With r2SCAN+rVV10, we obtain for PdGeSe3 in C2/m, #12 a vibrational entropy at 50 K of 26.5 J/(mol K), a vibrational entropy at 100 K of 68.0 J/(mol K), a vibrational entropy at 200 K of 134.5 J/(mol K), a vibrational entropy at 298 K of 180.0 J/(mol K), a vibrational entropy at 600 K of 264.0 J/(mol K) and a vibrational entropy at 1000 K of 327.0 J/(mol K).

With PET-MAD, harmonic, at constant volume, on a structure that the potential relaxed and DFT didn't, we obtain for Sr2LaGaS5 in Pnma a lattice specific heat Cv at 298 K (harmonic phonons, ML potential) of 208.8 J/(mol K).

With r2SCAN+rVV10, we obtain for platinum rhodium telluride (PtRh3Te8) in C2/m, #12 a formation energy relative to the convex hull of 18 meV per atom, a cohesive energy of 4.09 eV/atom, a total DOS at the Fermi energy of 0.42 per eV per atom, a bare electronic specific heat coefficient γ of 11.8 mJ/(mol K²), a density ρ of 8.70 g/cm^3 and an energy of formation including the spin-orbit interaction of -0.445 eV/atom.

With r2SCAN, we obtain for Ba2Pt3CuSb4 in P-4m2 a formation energy relative to the convex hull of 8 meV per atom, a cohesive energy of 4.34 eV/atom, a total DOS at the Fermi energy of 0.48 per eV per atom, a bare electronic specific heat coefficient γ of 11.2 mJ/(mol K²), a density ρ of 9.67 g/cm^3 and an energy of formation including the spin-orbit interaction of -0.801 eV/atom.